Simulation summary

[r2SCAN+rVV10] Rh2CuSb in I4/mmm: unit cell volume = 115.9 Å³, number of formula units Z = 2
[rVV10] VPt2SSe5 in P3m1: cell volume V (9 atoms) = 191.5 Å³, volume per atom = 21.28 Å³
[HSE12s] Zr2Hg3Cs2S8 in P-1: unit cell volume (Z = 1) = 467.0 Å³, volume per atom = 31.14 Å³
[r²SCAN] CsSbXeCl6 in F-43m: unit cell volume = 1635 Å³, number of atoms in the cell = 36, volume per atom = 45.42 Å³
[r2SCAN+rVV10] W5Nb3 in Im-3m: cell volume = 262.9 Å³, number of atoms in the cell = 16
[HSE06] Mn4Ce4SiGe3 in I4mm: volume of the unit cell = 452.4 Å³, number of formula units Z = 2
[PBE+D3] sulvanite Cu3NbSe4 in P-43m: unit cell volume = 173.4 Å³, number of atoms in the cell = 8
[r²SCAN] YRbSe2 in R-3m: unit cell volume (hexagonal axes) = 368.3 Å³, number of atoms in the cell = 12
[GGA-PBEsol] stishovite (SiO2) in P42/mnm: conventional cell volume (6 atoms) = 47.73 Å³, volume per atom = 7.955 Å³
[PET-OMat-S (machine-learned potential)] Cu2Zn in I4/mmm: conventional cell volume (6 atoms) = 75.38 Å³
[HSE06] Hf3SiO8 in I-42m: volume of the unit cell (Z = 2) = 253.1 Å³
[EAM (force field)] Cu2AgNi in P21/m: unit cell volume = 106.9 Å³, number of atoms in the cell = 8
[r²SCAN] A-site-ordered perovskite V4Cu3CaO12: unit cell volume = 383.2 Å³, number of formula units Z = 2
[GGA-PBE] Ru2Co2PtAl5 in P4mm: unit-cell volume (10 atoms) = 130.4 Å³
[LDA] 2H-WTe2: volume of the conventional unit cell = 143.2 Å³, number of formula units Z = 2
[r²SCAN] InNiLa3S7 in P63: volume of the conventional unit cell (24 atoms) = 565.7 Å³, volume per atom = 23.57 Å³
[HSEsol] SnKP in R-3m: unit cell volume (hexagonal axes, 18 atoms) = 514.3 Å³, volume per atom = 28.57 Å³
[r²SCAN] AlMn3K2Ge4 in P4/nmm: volume of the conventional unit cell = 421.0 Å³, number of atoms in the cell = 20, volume per atom = 21.05 Å³
[BLYP+D3(BJ)] Zn5S2SeTe2 in Cm: cell volume V = 462.1 Å³, number of formula units Z = 2
[PET-OMAD-S (machine-learned potential)] Cu3Li2KP2 in R-3m: volume of the unit cell (hexagonal axes, Z = 3) = 406.6 Å³
[r²SCAN] ZrAl2BaO6 in P21/c: unit cell volume (20 atoms) = 273.3 Å³
[r²SCAN] ZnFe8 in I4/mmm: unit cell volume = 214.7 Å³, number of formula units Z = 2
[r²SCAN] Hf2O in P42/mnm: unit cell volume = 92.46 Å³, number of formula units Z = 2
[GGA-PBEsol] B2 NiTi in Pm-3m: unit cell volume (Z = 1) = 26.14 Å³
[HSE06] ZnBeSe2 in Cm: cell volume = 320.2 Å³, number of atoms in the cell = 16
[HSE06] MgTi2LaC in P4/mmm: volume of the conventional unit cell = 97.33 Å³, number of atoms in the cell = 5, volume per atom = 19.47 Å³
[r²SCAN] Sc2PtAl3 in P63/mmc: volume of the unit cell = 207.2 Å³, number of formula units Z = 2, volume per atom = 17.27 Å³
[GGA-PBE] Ca2Sb in I4/mmm: cell volume V = 382.3 Å³, number of formula units Z = 4
[r²SCAN] Tl4Pt3IrSr2 in P-4m2: unit cell volume = 239.6 Å³, number of atoms in the cell = 10
[PET-OMat-S+D3(BJ) (machine-learned potential)] VCl2I2 in Cmmm: unit cell volume (Z = 2) = 278.7 Å³, volume per atom = 27.87 Å³
[PET-OMAD-S+D3(BJ) (machine-learned potential)] ZnCd2MgSe4 in P1: cell volume = 404.1 Å³, number of formula units Z = 2, volume per atom = 25.26 Å³
[r²SCAN] Sn5Ga2La4 in P2/m: volume of the unit cell (Z = 1) = 314.2 Å³